r2SCAN+rVV10 predicts that a film of B2 YAg(100) on tetragonal Fe2B(001) has a work per unit area to separate the interface into two free surfaces of 4.26 J/m², a d_min (film–substrate) of 2.74 Å and a Φ(YAg) − Φ(Fe2B) of -2.08 eV. r2SCAN+rVV10 predicts that Fm-3m HfN(100) on R-3m NaYS2(10-11) (remark: this method failed a lab check: work of separation) has a work per unit area to separate the interface into two free surfaces of 0.84 J/m². r2SCAN+rVV10 predicts that Fm-3m LaS(100) on P4/mmm CoPt(001) has a work per unit area to separate the interface into two free surfaces of 2.63 J/m², a d_min (film–substrate) of 2.81 Å and a Φ(LaS) − Φ(CoPt) of -3.27 eV. r2SCAN+rVV10 predicts that a film of tetragonal K2PtCl4(111) on α-ThSiO4(110) has a work per unit area to separate the interface into two free surfaces of 0.389 J/m², a d_min (film–substrate) of 2.59 Å and an interfacial dipole energy of -0.333 eV. r2SCAN+rVV10 gives a film of trigonal Ag2F(10-10) on rocksaline MgMoN2(10-12) (remark: this method failed a lab check: work of separation) a work per unit area to separate the interface into two free surfaces of 1.83 J/m². r2SCAN+rVV10 predicts that a film of rock-salt KI(100) on tetragonal CuAlS2(103) has a work per unit area to separate the interface into two free surfaces of 0.43 J/m², a d_min (film–substrate) of 2.64 Å and an interfacial dipole energy of -2.21 eV. In the lab, Ag on ZrO2 shows a work of adhesion of 0.43 J/m² (liquid metal). r2SCAN+rVV10 gives Ag(111) deposited on polar orthorhombic hafnia-type ZrO2(100) (remark: this method failed a lab check: a work of adhesion's change between two substrates) a reversible work per unit area to separate the interface into two free surfaces of 0.67 J/m², a work of adhesion Wad (at most 2γ_metal) of 0.67 J/m² and a Young contact angle θY of 117 degrees. r2SCAN+rVV10 gives a film of orthorhombic SrSn(010) on tetragonal KN3(101) (remark: this method failed a lab check: work of separation) a work per unit area to separate the interface into two free surfaces of 0.438 J/m². r2SCAN+rVV10 predicts that P63mc AlN(10-10) on P21/c Ba2TiO4(010) has a work per unit area to separate the interface into two free surfaces of 1.10 J/m², a d_min (film–substrate) of 1.77 Å and an interfacial dipole energy of 1.37 eV. r2SCAN+rVV10 predicts that Fm-3m LaBi(100) on C2/c Y2GeO5(10-1) (remark: this method failed a lab check: work of separation) has a work per unit area to separate the interface into two free surfaces of 1.27 J/m². r2SCAN+rVV10 predicts that a film of orthorhombic BaAg2(011) on cubic PrB6(111) has a work per unit area to separate the interface into two free surfaces of 1.18 J/m², a d_min (film–substrate) of 2.36 Å and a Φ(BaAg2) − Φ(PrB6) of -1.73 eV. r2SCAN+rVV10 gives Ti(0001) deposited on Ti2N(101) a reversible work per unit area to separate the interface into two free surfaces of 4.03 J/m², a work of adhesion Wad (at most 2γ_metal) of 4.03 J/m², a Young contact angle θY of 47.4 degrees and an interface distance d_int of 1.65 Å. r2SCAN+rVV10 gives a film of orthorhombic Ag3PS4(100) on cubic AgSbF6(100) a work per unit area to separate the interface into two free surfaces of 0.558 J/m², a d_min (film–substrate) of 2.41 Å and an interfacial dipole energy of -0.496 eV. r2SCAN+rVV10 gives a film of cubic YMg(110) on cubic ZnSe(110) (remark: this method failed a lab check: work of separation) a work per unit area to separate the interface into two free surfaces of 1.83 J/m². r2SCAN+rVV10 predicts that a film of hexagonal MoN(10-10) on fcc Au(100) has a work per unit area to separate the interface into two free surfaces of 2.28 J/m², a d_min (film–substrate) of 2.16 Å and a Φ(MoN) − Φ(Au) of -0.894 eV. r2SCAN+rVV10 gives a film of tetragonal CuAlS2(101) on hexagonal MoTe2(0001) a work per unit area to separate the interface into two free surfaces of 0.256 J/m², a d_min (film–substrate) of 3.36 Å and an interfacial dipole energy of 0.0911 eV.